Crystal & Space group & Theory & Result \\
\hline
CoMnTe2 & P-4m2 & r2SCAN with spin–orbit coupling & magnetocrystalline anisotropy constant 5.17 MJ/m³; E_MAE 1.6 meV per magnetic atom \\
Ta2VMn3 & P63/mmc & r2SCAN with spin–orbit coupling & magnetocrystalline anisotropy constant 5.85 MJ/m³; E_MAE 0.78 meV per magnetic atom \\
CoIr & P-6m2 & r2SCAN with spin–orbit coupling & magnetocrystalline anisotropy constant 27.3 MJ/m³; E_MAE 4.4 meV per magnetic atom; μ₀H_K 60 T; magnetic hardness parameter κ 5.11; theoretical maximum energy product 261 kJ/m³; spin-only saturation magnetization μ₀M_s 1.15 T \\
LuCr2Si2 & I4/mmm & r2SCAN with spin–orbit coupling & magnetocrystalline anisotropy constant 0.48 MJ/m³; E_MAE 0.12 meV per magnetic atom \\
BaLa2FeS5 & I4/mcm & r2SCAN with spin–orbit coupling & magnetocrystalline anisotropy constant 0.0067 MJ/m³; E_MAE 0.0090 meV per magnetic atom \\
FeNi6Rh & P4/mmm & r2SCAN with spin–orbit coupling & magnetocrystalline anisotropy constant -0.79 MJ/m³; E_MAE -0.063 meV per magnetic atom; spin-only saturation magnetization μ₀M_s 1.12 T \\
Ba3CrTi2O9 & C2/m & r2SCAN with spin–orbit coupling & magnetocrystalline anisotropy constant 0.0077 MJ/m³; E_MAE 0.0091 meV per magnetic atom \\
Sc2VPt9 & P4/mmm & r2SCAN with spin–orbit coupling & magnetocrystalline anisotropy constant 1.82 MJ/m³; E_MAE 2.1 meV per magnetic atom; spin-only saturation magnetization μ₀M_s 0.06 T \\
Fe2Pt3Cu & P4/mmm & r2SCAN with spin–orbit coupling & magnetocrystalline anisotropy constant 6.29 MJ/m³; E_MAE 1.6 meV per magnetic atom; μ₀H_K 15 T; magnetic hardness parameter κ 2.67; theoretical maximum energy product 221 kJ/m³; spin-only saturation magnetization μ₀M_s 1.05 T \\
Sr2CoIr & R3m & r2SCAN with spin–orbit coupling & magnetocrystalline anisotropy constant 3.71 MJ/m³; E_MAE 2.8 meV per magnetic atom \\
V2FePd6 & Fmmm & r2SCAN with spin–orbit coupling & magnetocrystalline anisotropy constant 0.78 MJ/m³; E_MAE 0.21 meV per magnetic atom \\
YMnAl5 & P4/mmm & r2SCAN with spin–orbit coupling & magnetocrystalline anisotropy constant 0.096 MJ/m³; E_MAE 0.076 meV per magnetic atom \\